First-principles data

ZrS2 (0001) (P-3m1) on a Rb2CaH4 (001) (I4/mmm) substrate; r2SCAN+rVV10; work of separation W_sep: 0.27 J/m^2; minimum distance across the interface d_min: 3.47 Å; interfacial dipole energy: 1.28 eV
CdZnTe2 (100) (P-4m2) [zincblende (110)] on a BaTiO3 (110) (P4mm) substrate, lattice match 2; r2SCAN+rVV10; work of separation W_sep: 0.659 J/m^2; minimum distance across the interface d_min: 1.92 Å; interfacial dipole energy: 0.822 eV
TlF (100) (Pbcm) on a ZnTe (110) (F-43m) substrate; r2SCAN+rVV10; work of separation W_sep: 0.201 J/m^2; minimum distance across the interface d_min: 3.82 Å; interfacial dipole energy: 0.0645 eV
P63/mmc Ti3AlC2(0001) on Pm-3m SmRh(111); r2SCAN+rVV10; work of separation W_sep: 3.52 J/m^2; minimum distance across the interface d_min: 2.39 Å; work function difference (Ti3AlC2 minus SmRh): 0.61 eV
KCl (100) (Fm-3m) on a P (010) (Cmce) substrate; r2SCAN+rVV10; work of separation W_sep: 0.290 J/m^2; minimum distance across the interface d_min: 3.36 Å; interfacial dipole energy: -0.425 eV
TiTe2 (0001) (P-3m1) on a Ca2SiO4 (100) (Pnma) substrate; r2SCAN+rVV10 (remark: this method failed a lab check: work of separation); work of separation W_sep: 0.351 J/m^2
Mg3NF3 (100) (Pm-3m) on an As2Te3 (100) (C2/m) substrate; r2SCAN+rVV10; work of separation W_sep: 0.25 J/m^2; minimum distance across the interface d_min: 3.05 Å; interfacial dipole energy: -0.11 eV
Pm-3m RuAl(110) on I4/mmm Bi2O2Te(103); r2SCAN+rVV10 (remark: this method failed a lab check: work of separation); work of separation W_sep: 2.11 J/m^2
Ni3C (01-12) (R-3c) on a PtIn2 (111) (Fm-3m) substrate; r2SCAN+rVV10; work of separation W_sep: 2.90 J/m^2; minimum distance across the interface d_min: 2.44 Å; work function difference (Ni3C minus PtIn2): 0.28 eV
bilayer VIrTe4; r2SCAN+rVV10 (remark: this method failed a lab check: work of separation); ideal work of separation: 0.416 J/m^2
CaGe2O5 (10-1) (P-1) on a Bi2GeTe4 (0001) (R-3m) substrate; r2SCAN+rVV10; work of separation W_sep: 0.392 J/m^2; minimum distance across the interface d_min: 2.81 Å; interfacial dipole energy: -0.316 eV
C2/m CoGe(100) on C2/m CuAl(11-2); r2SCAN+rVV10; work of separation W_sep: 3.04 J/m^2; minimum distance across the interface d_min: 2.34 Å; work function difference (CoGe minus CuAl): 0.304 eV
Pm-3m SrTiO3(100) on C2/m In2Si2O7(110); r2SCAN+rVV10; work of separation W_sep: 1.37 J/m^2; minimum distance across the interface d_min: 2.03 Å; interfacial dipole energy: -0.306 eV
KErTe2 (10-14) (R-3m) on a HgCdTe2 (001) (P-4m2) [zincblende (100)] substrate; r2SCAN+rVV10; work of separation W_sep: 0.49 J/m^2; minimum distance across the interface d_min: 3.03 Å; interfacial dipole energy: -0.43 eV
LaSF (001) (P4/nmm) on a PbI2 (0001) (P63mc) [4H polytype] substrate; r2SCAN+rVV10; work of separation W_sep: 0.250 J/m^2; minimum distance across the interface d_min: 3.71 Å; interfacial dipole energy: 0.326 eV
Tl (0001)–C-ended WC (0001) (tungsten carbide type) interface; r2SCAN+rVV10; work of separation W_sep: 2.03 J/m^2; work of adhesion (capped at twice the metal surface energy): 0.94 J/m^2; θc: 0 °; metal–substrate distance: 1.99 Å
Fd-3m LuRh2(110) on Fm-3m MgO(100); r2SCAN+rVV10 (remark: this method failed a lab check: work of separation); work of separation W_sep: 1.33 J/m^2
CdS (111)A (F-43m) on a MoS2 (0001) (R3m) substrate; r2SCAN+rVV10; work of separation W_sep: 0.36 J/m^2; minimum distance across the interface d_min: 3.16 Å; interfacial dipole energy: 0.19 eV
ZnS (0001)A (P63mc) on a TeO2 (110) (P41212) substrate; r2SCAN+rVV10; work of separation W_sep: 0.95 J/m^2; minimum distance across the interface d_min: 1.89 Å; interfacial dipole energy: -0.03 eV
Ag2GeS3 (110) (Cmc21) on a HgCdTe2 (001) (P-4m2) [zincblende (100)] substrate; r2SCAN+rVV10; work of separation W_sep: 0.47 J/m^2; minimum distance across the interface d_min: 2.78 Å; interfacial dipole energy: 0.93 eV
Ni (111)–C (0001) (graphite structure) interface; r2SCAN+rVV10 (remark: this method failed its lab check); work of separation W_sep: 0.49 J/m^2; work of adhesion (capped at twice the metal surface energy): 0.49 J/m^2; θc: 143 ° [lab value: Ni on C (graphite): work of adhesion 2.63 J/m² (1823 K, liquid metal, contact angle)]
KSmS2 (10-14) (R-3m) on a BaSnO3 (110) (Pm-3m) substrate; r2SCAN+rVV10; work of separation W_sep: 0.856 J/m^2; minimum distance across the interface d_min: 2.31 Å; interfacial dipole energy: 0.0111 eV
Tm (0001) (P63/mmc) on a MgPSe3 (0001) (R-3) substrate; r2SCAN+rVV10 (remark: this method failed a lab check: work of separation); work of separation W_sep: 2.74 J/m^2
PtSn (10-10) (P63/mmc) on a CaF2 (111) (Fm-3m) substrate; r2SCAN+rVV10 (remark: this method failed a lab check: work of separation); work of separation W_sep: 0.28 J/m^2
Fm-3m Au(110) on I-42d AgAlSe2(101); r2SCAN+rVV10 (remark: this method failed a lab check: work of separation); work of separation W_sep: 1.28 J/m^2
C (0001) (P63/mmc) on a CaF2 (111) (Fm-3m) substrate; r2SCAN+rVV10 (remark: this method failed a lab check: work of separation); work of separation W_sep: 0.265 J/m^2
K (110)–La-ended La2SiO5 (010) (X1 oxyorthosilicate type) interface; r2SCAN+rVV10 (remark: this method failed a lab check: a work of adhesion's change between two substrates); work of separation W_sep: 0.45 J/m^2; work of adhesion (capped at twice the metal surface energy): 0.26 J/m^2; θc: 0 °
TeO3 (01-12) (R-3c) on a BAs (110) (F-43m) substrate; r2SCAN+rVV10; work of separation W_sep: 2.61 J/m^2; minimum distance across the interface d_min: 1.38 Å; interfacial dipole energy: 3.56 eV
In (101) (I4/mmm) on an InGaAs2 (112) (P-4m2) [zincblende (110)] substrate; r2SCAN+rVV10 (remark: this method failed a lab check: work of separation); work of separation W_sep: 0.72 J/m^2
ZnSnSb2 (110) (I-42d) on a BaSb2O6 (10-11) (P-31m) substrate; r2SCAN+rVV10; work of separation W_sep: 0.83 J/m^2; minimum distance across the interface d_min: 1.90 Å; interfacial dipole energy: -0.67 eV
Pmmn Cu3Sn(001) on Pnnm CaBr2(100); r2SCAN+rVV10 (remark: this method failed a lab check: work of separation); work of separation W_sep: 0.21 J/m^2
Pb (001)–TiAl-ended Ti3AlN (001) (antiperovskite type) interface; r2SCAN+rVV10; work of separation W_sep: 1.61 J/m^2; work of adhesion (capped at twice the metal surface energy): 0.93 J/m^2; θc: 0 °; metal–substrate distance: 2.34 Å